First-principles data

When CaMgNi4 (space group F-43m) is calculated with DFT (PBE), the density is 5.75 g/cm³, the energy above competing phases is 6 meV/atom, the cohesive energy is 3.94 eV/atom and the states at Fermi level is 1.36 per eV per atom.
When monoclinic CsCoCl4 (space group No. 15) is calculated with r²SCAN+rVV10, the density is 3.22 g/cm³, the energy above competing phases is 73 meV/atom and the cohesive energy is 3.23 eV/atom.
When cubic Li2NdGa (space group No. 225) is calculated with DFT (r2SCAN), the density is 4.94 g/cm³ and the states at Fermi level is 0.181 per eV per atom.
We ran DFT (r2SCAN) on Ta6Co7 μ phase and found that its density is 14.21 g/cm³, its energy above competing phases is 65 meV/atom and its cohesive energy is 6.34 eV/atom.
We ran DFT (r2SCAN) on tetragonal HfTaNbN3 (space group No. 107) and found that its density is 12.33 g/cm³, its mean distance to the nearest neighbour is 2.177 Å, its lattice constant a is 3.135 Å, its lattice constant c is 13.54 Å and its mean distance from the Ta site to its 6 nearest neighbours is 2.251 Å.
When TiNiBC (space group P4/nmm) is calculated with DFT (r2SCAN), the density is 5.59 g/cm³, the energy above competing phases is 157 meV/atom, the cohesive energy is 6.32 eV/atom and the states at Fermi level is 0.49 per eV per atom.
We ran r²SCAN+U+rVV10 on tetragonal CsMnCl4 (space group No. 123) and found that its density is 3.09 g/cm³, its energy above competing phases is 94 meV/atom and its states at Fermi level is 0.10 per eV per atom.
We ran r²SCAN+rVV10 on trigonal Ta2CTe2 (space group No. 164) and found that its density is 10.59 g/cm³, its energy above competing phases is -13 meV/atom, its cohesive energy is 6.44 eV/atom and its states at Fermi level is 0.17 per eV per atom.
When tetragonal KNa4Au (space group No. 123) is calculated with DFT (r2SCAN), the density is 2.63 g/cm³, the energy above competing phases is 69 meV/atom, the cohesive energy is 1.50 eV/atom and the states at Fermi level is 0.43 per eV per atom.
When rhombohedral KZrS2 (space group No. 166) is calculated with DFT (PBE), the density is 3.56 g/cm³, the energy above competing phases is 12 meV/atom, the cohesive energy is 4.83 eV/atom and the states at Fermi level is 0.42 per eV per atom.
When orthorhombic GeBi2SeTe3 (space group No. 44) is calculated with DFT (PBEsol), the density is 7.122 g/cm³, the mean distance to the nearest neighbour is 2.835 Å, the lattice constant a is 6.002 Å, the lattice constant b is 6.089 Å, the lattice constant c is 12.15 Å and the mean distance from the Bi site to its 6 nearest neighbours is 3.059 Å.
We ran DFT (r2SCAN) on hexagonal La5Pb3C (space group No. 193) and found that its density is 7.85 g/cm³ and its states at Fermi level is 0.748 per eV per atom.
We ran DFT (r2SCAN) on orthorhombic Gd3Pd (space group No. 62) and found that its density is 8.28 g/cm³, its energy above competing phases is 16 meV/atom, its cohesive energy is 4.47 eV/atom and its states at Fermi level is 0.70 per eV per atom.
When cubic LiNbRhGa (space group No. 216) is calculated with r²SCAN+rVV10, the density is 8.04 g/cm³ and the cohesive energy is 4.88 eV/atom.
We ran r²SCAN+rVV10 on cubic Cs2HgFeCl6 (space group No. 225) and found that its density is 4.39 g/cm³, its energy above competing phases is 47 meV/atom, its cohesive energy is 3.09 eV/atom and its states at Fermi level is 0.06 per eV per atom.
When half-Heusler TiRuSb is calculated with DFT (r2SCAN), the density is 7.82 g/cm³, the cohesive energy is 5.04 eV/atom and the states at Fermi level is 1.00 per eV per atom.